GGA-PBEsol gives Nb4Co3Ir (I4/mmm) (-3% uniaxial strain parallel to [110]) (remark: without LO-TO splitting) a highest zone-center phonon of 281 cm⁻¹.

r2SCAN with HSE06 band edges gives interstitial Co in Pb2ZrTiO6 (R3m) (in the growth that favours it most) (remark: further charges may be stable) a formation energy with Fermi level at valence band top (charge +4) of -4.73 eV, a formation energy with Fermi level at valence band top (charge +3) of -4.18 eV, a formation energy with Fermi level at valence band top (charge +2) of -2.79 eV and a formation energy with Fermi level at valence band top (charge +1) of -0.40 eV.

DFT-LDA predicts that Mn2CoGe (F-43m) (-3% (001) biaxial strain) has a density of states within about 0.2 eV of the Fermi level of 0.932 states/eV per atom, a mean Fermi velocity of 1.347 10⁵ m/s, a spin polarisation near the Fermi level of 49.30 %, a largest spin moment on one atom of 2.296 μB, an energy relative to the unstrained cell of 10.21 meV/atom and a mean in-plane stress, positive in tension of -4.630 GPa.

r2SCAN+rVV10 gives P63/mmc molybdenum disulfide (0001) with a Fd-3m LaRu2 (111) overlayer a shortest distance across of 2.62 Å and an interface dipole of -1.85 eV.

r2SCAN meta-GGA predicts that ZrNbW2N4 (Pmm2) has a density of states within about 0.2 eV of the Fermi level of 0.258 states/eV per atom.

r2SCAN meta-GGA gives Tl2Pb2O3 (C2/c) an energy above hull of 24 meV/atom, a cohesive energy of 3.59 eV/atom, a density of 9.12 g/cm³ and a formation energy with spin-orbit coupling of -0.876 eV/atom.

r2SCAN meta-GGA predicts that a niobium–vacancy defect pair (Nb(Sn)–V(Sn)) in rutile SnO2 (P42/mnm) (remark: Nb_Sn–v_Sn can rearrange into a lower defect; v_Sn(-4) may not be converged; v_Sn can rearrange into a lower defect) has a binding energy (positive if they attract) (Nb_Sn(+1) + v_Sn(-4) → Nb_Sn–v_Sn(-3)) of 3.14 eV.

HSE06 hybrid DFT predicts that MnScF5 (C2/c) has a computed least direct gap of 5.87 eV.

r2SCAN+D3 gives amorphous As7Ge13Se67Si13 (remark: a learned potential made the glass) a formation energy of -0.240 eV/atom.

r2SCAN meta-GGA gives Ag3Au2Bi2 (C2/m) an electrons per atom (filled shells, Ag 4d) of 9.9, a band centre from the Fermi level (filled shells, Ag 4d) of -4.78 eV, an electrons per atom (filled shells, Au 5d) of 9.7, a band centre from the Fermi level (filled shells, Au 5d) of -4.60 eV, an electrons per atom (filled shells, Bi 6s) of 1.9 and a band centre from the Fermi level (filled shells, Bi 6s) of -11.05 eV.

r2SCAN meta-GGA gives Ca3Ag4 (R-3) an absorption of a small sphere in water (400 to 700 nm) of 40 μm²/μm³ and an absorption of a small sphere in water (700 to 1350 nm) of 4.1 μm²/μm³.

r2SCAN with HSE06 band edges predicts that neodymium replacing lithium in Li2HfO3 (C2/c) (at (0, 0.24, 0.25), Wyckoff 4e, for the growth condition that minimizes the defect's E_f) has a formation energy with Fermi level in mid gap of -0.78 eV.

r2SCAN meta-GGA predicts that MoAs (P4/nmm) has a resistivity times mean free path, ρλ (in the basal plane) of 8.593 10⁻¹⁶ Ω m² and a resistivity times mean free path, ρλ (along c) of 12.81 10⁻¹⁶ Ω m².

TM predicts that a neutral missing tin atom in Sn2Ge3Si3 (Amm2) (32-atom cell, μi = μi(pure element)) (remark: doubtful: it includes the strain energy of another functional's geometry) has a formation energy of 2.02 eV.

r2SCAN with HSE06 band edges predicts that WGe2 on GaP(110) (remark: this method failed a lab check: a barrier's change between two contacts on one III–V crystal; this method failed a lab check: a barrier's change between two nitrides or other such compounds on Si or Ge) has an electron barrier of 1.34 eV and a hole barrier of 0.89 eV.

r2SCAN+rVV10 predicts that AgCuIn2Te4 (I-4) (T = 300 K) has a cubic forces at classical thermal displacements percent of harmonic of 23, a four phonon percent of heat carrying phonons scattering of 23 and a tunnelling percent of conductivity of 3.